Simulation summary

r²SCAN+rVV10 run on cubic perovskite caesium tin chloride finished: minimum optical phonon frequency at q = 0 = -58 1/cm, highest phonon frequency at Γ with the non-analytical term correction = 224 1/cm
DFT (PBEsol) run on Ir3Pd3Pt4H2 in P-4m2 finished: minimum optical phonon frequency at q = 0 = 35 1/cm, maximum phonon frequency ω_max at the Gamma point (no NAC) = 1238 1/cm
r²SCAN+rVV10 run on K2TeS2 in Imm2 finished: minimum optical phonon frequency at q = 0 = 71 1/cm, highest phonon frequency at Γ with the non-analytical term correction = 322 1/cm
r²SCAN+rVV10 run on La2SnS4 in Cc, No. 9 finished: minimum optical phonon frequency at q = 0 = 55 1/cm, highest phonon frequency at Γ with the non-analytical term correction = 297 1/cm
r²SCAN+rVV10 run on RbLiPb2Te3 in R3m, No. 160 finished: minimum optical phonon frequency at q = 0 = 35 1/cm, highest phonon frequency at Γ with the non-analytical term correction = 348 1/cm
r²SCAN+rVV10 run on Na2SnF6 (sodium hexafluorostannate(IV)) in I4/m, No. 87 finished: minimum optical phonon frequency at q = 0 = 44 1/cm, highest phonon frequency at Γ with the non-analytical term correction = 600 1/cm
r²SCAN+rVV10 run on BaBeF4 in I41/amd finished: minimum optical phonon frequency at q = 0 = 54 1/cm, highest phonon frequency at Γ with the non-analytical term correction = 924 1/cm
r²SCAN+rVV10 run on NaSnBr3 in R3c finished: minimum optical phonon frequency at q = 0 = 33 1/cm, highest phonon frequency at Γ with the non-analytical term correction = 196 1/cm, mean infrared-active phonon frequency = 58 1/cm
r2SCAN meta-GGA run on Hf2Zr3Ir3H in P63/mcm finished: minimum optical phonon frequency at q = 0 = 37 1/cm, maximum phonon frequency ω_max at the Gamma point (no NAC) = 676 1/cm
r²SCAN+rVV10 run on β-dimagnesium silicide finished: minimum optical phonon frequency at q = 0 = 267 1/cm, highest phonon frequency at Γ with the non-analytical term correction = 356 1/cm
r²SCAN+rVV10 run on AgScS2 in R3m, No. 160 finished: minimum optical phonon frequency at q = 0 = 40 1/cm, highest phonon frequency at Γ with the non-analytical term correction = 406 1/cm
r²SCAN+rVV10 run on Cd3I5Br in Pmmn, No. 59 finished: minimum optical phonon frequency at q = 0 = 4 1/cm, highest phonon frequency at Γ with the non-analytical term correction = 182 1/cm
r²SCAN+D4 run on YSeF in Cmcm finished: minimum optical phonon frequency at q = 0 = 66 1/cm, highest phonon frequency at Γ with the non-analytical term correction = 521 1/cm
r²SCAN+rVV10 run on Na2AgBiBr6 in R3, No. 146 finished: minimum optical phonon frequency at q = 0 = 40 1/cm, highest phonon frequency at Γ with the non-analytical term correction = 195 1/cm
r²SCAN+rVV10 run on NaCdPO4 (sodium cadmium orthophosphate) in Pnma, No. 62 finished: minimum optical phonon frequency at q = 0 = 66 1/cm, highest phonon frequency at Γ with the non-analytical term correction = 1134 1/cm
r²SCAN+rVV10 run on As2Te2S in P21/c, No. 14 finished: minimum optical phonon frequency at q = 0 = 26 1/cm, highest phonon frequency at Γ with the non-analytical term correction = 363 1/cm
r2SCAN meta-GGA run on Na2Ag in I4/mcm finished: minimum optical phonon frequency at q = 0 = 71 1/cm, maximum phonon frequency ω_max at the Gamma point (no NAC) = 158 1/cm
r²SCAN+D4 run on LiCd2BrCl4 in Cm, No. 8 finished: minimum optical phonon frequency at q = 0 = 46 1/cm, highest phonon frequency at Γ with the non-analytical term correction = 311 1/cm, lowest principal value of static εr = 6.31
r²SCAN+rVV10 run on K4Li3Be3(BF4)F12 in P3, No. 143 finished: minimum optical phonon frequency at q = 0 = 24 1/cm, highest phonon frequency at Γ with the non-analytical term correction = 1161 1/cm
r²SCAN+rVV10 run on TlIBrF in P21/m, No. 11 finished: minimum optical phonon frequency at q = 0 = 22 1/cm, highest phonon frequency at Γ with the non-analytical term correction = 372 1/cm